Simulation summary

SrAuSi [I-4m2, #119] was studied in rev-vdW-DF2, where its unit cell volume equals 290.8 Å³ and its number of formula units Z equals 4. EuCo2P2 [I4/mmm, #139] was studied in r2SCAN, where its unit cell volume equals 154.2 Å³ and its number of formula units Z equals 2. Cd2SeTe [P4/nmm] was studied in PBEsol, where its unit cell volume equals 198.6 Å³ and its number of formula units Z equals 2. Within SevenNet-l3i5 (machine-learned potential), Y3BiO4Se2 [Amm2, #38] is found to have a unit cell volume of 368.4 Å³ and a number of formula units Z of 2. Within r2SCAN, CaFeCoSiGe [P4mm, #99] is found to have a unit cell volume of 316.6 Å³ and a number of atoms in the cell of 20. SrTlGaP2 [C2/m, #12] was studied in PBEsol (remark: doubtful: it relaxed to a cell whose proportions differ from the given one's by over 8%), where its unit cell volume (Z = 4) equals 487.2 Å³. Within MACE-MPA-0 (machine-learned potential), Fe3Cu [I4/mmm] is found to have a unit cell volume of 94.05 Å³ and a number of formula units Z of 2. Ta6CuSn [Pm-3, #200] was studied in SevenNet-0 (machine-learned potential), where its unit cell volume (Z = 1) equals 144.1 Å³.